Simulation summary

SnAgDy in P6_3mc / DFT-r2SCAN (remark: 4f levels left out) / energy above hull 0.0 meV/atom / states at Fermi level 0.12 per eV per atom / unenhanced Sommerfeld coefficient 0.87 mJ/(mol K²) / density 9.13 g/cm³ / formation energy with spin-orbit coupling -0.665 eV/atom
Ag2Au3 in P-1 / DFT-r2SCAN / energy above hull 10 meV/atom / cohesive energy 3.26 eV/atom / states at Fermi level 0.25 per eV per atom / unenhanced Sommerfeld coefficient 2.95 mJ/(mol K²) / density 15.38 g/cm³ / formation energy with spin-orbit coupling -0.059 eV/atom
GdSiI in P-3m1 / r²SCAN+rVV10 / energy above hull 0.0 meV/atom / cohesive energy 4.68 eV/atom / states at Fermi level 0.26 per eV per atom / unenhanced Sommerfeld coefficient 1.83 mJ/(mol K²) / density 6.22 g/cm³ / formation energy with spin-orbit coupling -1.156 eV/atom
Ta2BC in Cmcm / DFT-r2SCAN / energy above hull 46 meV/atom / cohesive energy 8.17 eV/atom / states at Fermi level 0.32 per eV per atom / unenhanced Sommerfeld coefficient 3.08 mJ/(mol K²) / density 14.11 g/cm³ / formation energy with spin-orbit coupling -0.742 eV/atom
CuCrTi2 in P4/mmm / DFT-r2SCAN / energy above hull 73 meV/atom / cohesive energy 4.20 eV/atom / states at Fermi level 0.90 per eV per atom / unenhanced Sommerfeld coefficient 8.44 mJ/(mol K²) / density 6.06 g/cm³
Sc4Te4Se in C2/m / r²SCAN+rVV10 / energy above hull 33 meV/atom / cohesive energy 4.81 eV/atom / states at Fermi level 0.44 per eV per atom / unenhanced Sommerfeld coefficient 9.36 mJ/(mol K²) / density 5.46 g/cm³ / formation energy with spin-orbit coupling -1.513 eV/atom
glassy (ZrO2)0.568(TiO2)0.249(Ga2O3)0.095(Al2O3)0.089 / r²SCAN+rVV10 (remark: a learned potential made the glass) / vibrational entropy at 300 K 2.10 k_B per atom / zero-point energy 73.3 meV/atom
FeZrSi in Pnma / DFT-r2SCAN / vibrational entropy (50 K) 3.3 J/(mol K) / vibrational entropy (100 K) 17.7 J/(mol K) / vibrational entropy (200 K) 50.1 J/(mol K) / vibrational entropy (298 K) 75.0 J/(mol K) / vibrational entropy (600 K) 123.9 J/(mol K) / vibrational entropy (1000 K) 161.4 J/(mol K)
Nb4GaC2 in Cmcm / DFT-r2SCAN / energy above hull 26 meV/atom / cohesive energy 6.85 eV/atom / states at Fermi level 0.42 per eV per atom / unenhanced Sommerfeld coefficient 7.00 mJ/(mol K²) / density 7.91 g/cm³
MgCu2SiS4 in Pmn2_1 / r²SCAN, harmonic, at constant volume / harmonic heat capacity at 298 K by r2SCAN 173.6 J/(mol K)
glassy Si0.69B0.31O1.459N0.257 / r²SCAN+rVV10 (remark: a learned potential made the glass; the cells have voids) / vibrational entropy at 300 K 1.59 k_B per atom / zero-point energy 113 meV/atom
Ga4RhSc5 in P4/mmm, (110)-oriented surface, 7.0 Å film / PBEsol+DMFT / electronic heat capacity coefficient γ 25.83 mJ/(mol K²)
Zn2Cu4MnMg in P4/mmm / DFT-r2SCAN / energy above hull 53 meV/atom / cohesive energy 3.02 eV/atom / states at Fermi level 0.32 per eV per atom / unenhanced Sommerfeld coefficient 6.00 mJ/(mol K²) / density 7.31 g/cm³
Ni4Cu5 in I4/mmm, (110) surface, 10.5 Å film / PBEsol+DMFT / electronic heat capacity coefficient γ 155.79 mJ/(mol K²)
Rb5LiNiSi2O8 in C2/c / r²SCAN+U / isochoric heat capacity (50 K) 110 J/(mol K) / isochoric heat capacity (100 K) 187 J/(mol K) / isochoric heat capacity (200 K) 274 J/(mol K) / isochoric heat capacity (298 K) 325 J/(mol K) / isochoric heat capacity (600 K) 389 J/(mol K) / isochoric heat capacity (1000 K) 410 J/(mol K)
Ti3VC3N in R3m / PBEsol+DMFT / electronic heat capacity coefficient γ 7.024 mJ/(mol K²)